Computed values

hexagonal HfBeC [P-6m2] | DFT-r2SCAN | total magnetic moment 0.00 μB per formula unit